DFT results

SrCoSn2Ge in I4mm; PET-OMat-S (machine-learned potential); unit cell volume (10 atoms) 230.0 Å³
CrWF7 in P4_2/mmc; r2SCAN+U+rVV10; unit cell volume 294.8 Å³; number of atoms in the cell 18
GaV2O6 in Cm; r2SCAN+U; unit cell volume (18 atoms) 224.1 Å³; volume per atom 12.45 Å³
FeCoGaAl in I-4m2; DFT-r2SCAN; unit cell volume 96.16 Å³; number of atoms in the cell 8; volume per atom 12.02 Å³
TcRh in P-6m2; r2SCAN+rVV10; unit cell volume 27.48 Å³; number of formula units Z 1
La4OsPtBr2 in P2/m; r2SCAN+rVV10; unit cell volume 237.3 Å³; number of formula units Z 1; volume per atom 29.66 Å³
chalcopyrite silver indium ditelluride; DFT-r2SCAN; unit cell volume (16 atoms) 545.4 Å³
Cr4Rh3Ge in P4/mmm; DFT-PBE; unit cell volume 107.8 Å³; number of formula units Z 1; volume per atom 13.47 Å³
CaZnP in C2/m; PET-OMat-S (machine-learned potential); unit cell volume (Z = 4) 258.3 Å³
FeCu2Zn8 in C2/m; DFT-r2SCAN; unit cell volume (22 atoms) 287.8 Å³
orthorhombic bismuth orthoniobate; DFT-r2SCAN; unit cell volume (Z = 4) 335.8 Å³
PtIn3 in I4/mmm; BLYP; unit cell volume (Z = 2) 196.8 Å³